Computed values

* rhombohedral Mg2Zn3S4Se in R3m: GGA-PBE directionally averaged hole effective mass (harmonic mean) 0.624 mₑ
* cubic Rb2Se: r2SCAN+D4 (remark: doubtful) directionally averaged hole effective mass (harmonic mean) 2.648 mₑ
* trigonal La2O2Se in P-3m1: GGA-PBEsol directionally averaged hole effective mass (harmonic mean) 0.952 mₑ
* wolframite InTaO4 in P2/c: AM05 directionally averaged hole effective mass (harmonic mean) 1.998 mₑ
* monoclinic HfO2 in P21/c: GLLB-SC (remark: doubtful) directionally averaged hole effective mass (harmonic mean) 4.054 mₑ
* orthorhombic Al3P2N in Cmc2_1: r²SCAN directionally averaged hole effective mass (harmonic mean) 0.618 mₑ
* monoclinic Ga3ScO6 in Cm, (001) biaxial strain, ε = -3.6%: GGA-PBEsol directionally averaged hole effective mass (harmonic mean) 2.829 mₑ, energy difference ΔE with respect to the unstrained lattice 26.83 meV atom⁻¹, average in-plane stress (tensile positive) -9.707 GPa
* InAlO3 in R3m, +2.4% biaxial strain in the (0001) plane, other dimensions held: r²SCAN (remark: doubtful) directionally averaged hole effective mass (harmonic mean) 1.680 mₑ
* rock-salt SrS in Fm-3m, (001) biaxial strain, ε = +1.5%: r²SCAN directionally averaged hole effective mass (harmonic mean) 0.571 mₑ, energy difference ΔE with respect to the unstrained lattice 4.544 meV atom⁻¹, average in-plane stress (tensile positive) 1.793 GPa
* wurtzite AlN in P6_3mc: r²SCAN directionally averaged hole effective mass (harmonic mean) 0.660 mₑ
* BeTe in F-43m: mBJ directionally averaged hole effective mass (harmonic mean) 0.325 mₑ
* SnC in R3m: r²SCAN directionally averaged hole effective mass (harmonic mean) 0.200 mₑ
* monoclinic GeO2 in C2/c: GGA-PBEsol (remark: doubtful) directionally averaged hole effective mass (harmonic mean) 5.372 mₑ
* trigonal BeZnS2 in P3m1, +2% [0001] uniaxial strain: GGA-PBEsol directionally averaged hole effective mass (harmonic mean) 0.533 mₑ, polycrystalline shear modulus in the Voigt-Reuss-Hill approximation 44.89 GPa, Hill-averaged Young's modulus 113.7 GPa, C11 141.3 GPa, C12 54.20 GPa
* trigonal AlBP2 in P3m1, (11-20) in-plane biaxial strain of +1%, no out-of-plane cell relaxation: LDA (remark: doubtful: the gap is so narrow that the bands may be inverted) directionally averaged hole effective mass (harmonic mean) 0.402 mₑ
* trigonal AlBNP in P3m1, -1% [11-20] uniaxial strain: GGA-PBE directionally averaged hole effective mass (harmonic mean) 0.396 mₑ, energy difference ΔE with respect to the unstrained lattice 1.284 meV atom⁻¹, tension-positive uniaxial stress -3.460 GPa